Simulation summary

NaBaAgSnTeS3 (P1); r2SCAN (remark: doubtful: the cell and its end members may not have kept one structure); ΔE_mix vs. I-4 NaBaAgSnS4 and I-4 NaBaAgSnTe4 16.86 meV per atom